First-principles data

We ran r²SCAN+SOC on SrAg2Te2 (space group P-3m1, No. 164) and found that its intrinsic a-axis conductivity normalised by the relaxation time τ at 600 K is 1.7e-05 ×10¹⁸ per Ω m s, its intrinsic a-axis conductivity normalised by the relaxation time τ at 900 K is 0.0017 ×10¹⁸ per Ω m s, its undoped conductivity σ along lattice vector c divided by scattering time τ at 600 K is 1.7e-05 ×10¹⁸ per Ω m s and its undoped conductivity σ along lattice vector c divided by scattering time τ at 900 K is 0.0018 ×10¹⁸ per Ω m s.